[rev-vdW-DF2] hexagonal Pb3Sc5 (space group P6_3/mcm): total magnetic moment = 0.00 μB/formula unit